Simulation summary

## ordered In0.5Ga0.5O in Ima2
DFT-r2SCAN results
magnetic moment: 0.00 μ_B/atom

## Pm-3m SrTiO3(110) on I-42d CuInS2(110)
r2SCAN+rVV10 with HSE06 band edges results
valence band lineup (film measured from the substrate): -2.25 eV
conduction band lineup (film measured from the substrate): -0.10 eV

## Na2HgPuO6 in Pnnm
DFT-r2SCAN results
magnitude of ms(Pu) with SOC: 0.97 μ_B
net spin magnetisation including spin-orbit coupling: 1.69 μB per formula unit

## Y3ScSb4 in Cmmm
r2SCAN+rVV10 results
ε′(633 nm): 7.9
imaginary part of the dielectric function at 633 nm: 13

## SrY4Ge3Si2O17 in P21/m
DFT-HSE06 results
cell volume per atom: 13.8 A^3/atom

## O6ScSr2Ti in C2/m
DFT-r2SCAN results
Sc 3d PDOS per atom integrated over occupied states: 1.3
normalized first moment of the occupied Sc 3d projected density of states about EF: -2.45 eV
Ti 3d PDOS per atom integrated over occupied states: 2.0
normalized first moment of the occupied Ti 3d projected density of states about EF: -2.96 eV
O 2p PDOS per atom integrated over occupied states: 5.0
normalized first moment of the occupied O 2p projected density of states about EF: -1.84 eV

## AuInSb2 in P2/m, antimony-121 Mössbauer spectra
r2SCAN+rVV10 results
Sb Mössbauer shift δ (w.r.t. InSb): -1.62 mm/s
quadrupolar coupling constant at the Sb nucleus: -3.12 mm/s
Sb-site Vzz: 7.12 ×10²¹ V/m²
antimony electric field gradient (EFG) asymmetry parameter: 0.89

## Bi3Ca2In in C2/c
r2SCAN+rVV10 results
ε″ (interband, 0.5 eV): 79
ε″ (interband, 0.75 eV): 50
ε″ (interband, 1 eV): 36
ε″ (interband, 1.25 eV): 30
ε″ (interband, 1.5 eV): 26
ε″ (interband, 2 eV): 15

## Al3La2Ni7 in P2/m
DFT-r2SCAN results
resistivity–mean free path product along the worst axis: 17.1 ×10⁻¹⁶ Ω m²

## NbSe2IBr in P-1
r2SCAN+rVV10 results
effective mass mn* for electrons 7° away from [110]: 0.67 mₑ
effective mass mn* for electrons 5° away from [1−10]: 1.6 mₑ
electron effective mass along a direction 7° from the reciprocal axis c*: 4.8 mₑ

## BeNb6Sn in Pm-3
DFT-r2SCAN results
crystal density: 8.16 g/cm³
energy above the convex hull of competing phases: 136 meV/atom
cohesive energy: 5.73 eV atom⁻¹
DOS(EF): 1.28 per eV per atom

## AuHfIn in I4/mmm
DFT-r2SCAN results
resistivity–mean free path product along the worst axis: 49.2 ×10⁻¹⁶ Ω m²